Simulation summary

* CaGa2Se4 in P-42m: PET-OMAD-S+D3(BJ) (machine-learned potential) cell volume V (7 atoms) 189.8 Å³
* Al3LaO7Yb in P21: r2SCAN cell volume V 314.4 Å³, number of formula units Z 2, volume per atom 13.10 Å³
* FrS2Y in P63/mmc: SCAN+rVV10 cell volume V 234.6 Å³, number of formula units Z 2, volume per atom 29.33 Å³
* Tb3AuO6 in P-1: r2SCAN cell volume V (Z = 1) 137.1 Å³
* AgLaO6Ti2 in Pc: r2SCANh cell volume V (Z = 2) 233.2 Å³
* GeSi3Sn2 in Imm2: r2SCAN cell volume V (12 atoms) 301.4 Å³, volume per atom 25.11 Å³
* hcp Nb: LDA cell volume V (2 atoms) 35.43 Å³, volume per atom 17.71 Å³
* HfSeTe in P3m1: rVV10 cell volume V 256.0 Å³, number of atoms in the cell 9
* GeSe2Sn in Pmc21: rev-vdW-DF2 cell volume V 203.3 Å³, number of atoms in the cell 8, volume per atom 25.41 Å³
* Sr2NiMnO5 in P4/mmm: r2SCAN cell volume V 106.7 Å³, number of atoms in the cell 9
* As2S2Sn in R-3m: r2SCAN+rVV10 cell volume V (hexagonal axes, 15 atoms) 359.2 Å³
* Ag4MoZn5 in P4/mmm: r2SCAN cell volume V (10 atoms) 153.0 Å³, volume per atom 15.30 Å³